DFT results

crystal; symmetry; theory; result
In6Al2O; #225; PBEsol; "cell volume V 799.4 Å³; number of atoms in the cell 36"
Pb4O2F2IBr; #35; r²SCAN+rVV10; cell volume V (Z = 2) 449.6 Å³
YIrPdSi2; I-4m2; r2SCAN; "cell volume V (10 atoms) 166.1 Å³; volume per atom 16.61 Å³"
NaHg2In2; #139; r²SCAN+rVV10; "cell volume V 262.7 Å³; number of formula units Z 2; volume per atom 26.27 Å³"
TaO(PO4) (tantalum oxyphosphate); #85; r2SCAN; "cell volume V 166.0 Å³; number of formula units Z 2"
NaScSe2; #194; PET-OMAD-S (machine-learned potential); "cell volume V 182.1 Å³; number of formula units Z 2"
W2Se3Te; Pmc21; PET-OMat-S+D3(BJ) (machine-learned potential); "cell volume V 255.2 Å³; number of formula units Z 2; volume per atom 21.26 Å³"
Nb5W; #65; PET-OMat-S (machine-learned potential); "cell volume V 214.5 Å³; number of atoms in the cell 12"
SnGe2O3; I4/mmm; SevenNet-0 (machine-learned potential); "cell volume V 205.7 Å³; number of formula units Z 2"
MgHf3Rh4; #166; r2SCAN; "cell volume V (hexagonal axes) 401.3 Å³; number of atoms in the cell 24"
Hf2Nb7C6; #1; PET-OMAD-S (machine-learned potential); "cell volume V 196.2 Å³; number of atoms in the cell 15"
AlB3N4; #187; rev-vdW-DF2; cell volume V (Z = 1) 85.82 Å³
SnTe3; P21/m; r2SCAN; "cell volume V (Z = 2) 282.2 Å³; volume per atom 35.28 Å³"
FeRhCoSi; #216; MACE-MPA-0 (machine-learned potential); "cell volume V 195.8 Å³; number of formula units Z 4; volume per atom 12.23 Å³"
Cd4SeTe3; Cm; Stillinger-Weber (force field); "cell volume V 517.3 Å³; number of atoms in the cell 16"
Au5Al; #65; EAM (force field); cell volume V (Z = 2) 203.9 Å³
LaMnSiO5; #15; r2SCAN; "cell volume V 387.5 Å³; number of formula units Z 4; volume per atom 12.11 Å³"
TiVCo2; #25; PBE; "cell volume V (Z = 1) 49.76 Å³; volume per atom 12.44 Å³"
Sr2InTaO6; #225; SevenNet-0 (machine-learned potential); "cell volume V 563.6 Å³; number of atoms in the cell 40"
ZrSiC2; #156; PET-OMAD-S (machine-learned potential); cell volume V (8 atoms) 105.7 Å³
Mg3Y2Sc; #123; r2SCAN; "cell volume V 157.6 Å³; number of atoms in the cell 6; volume per atom 26.26 Å³"
V6Mo5In; #71; HSE06; cell volume V (24 atoms) 347.9 Å³
Ru4IrCu3Al6; Amm2; PBEsol; "cell volume V 365.2 Å³; number of formula units Z 2; volume per atom 13.04 Å³"
Sr2ZnO3; #62; r2SCAN; "cell volume V 354.5 Å³; number of atoms in the cell 24"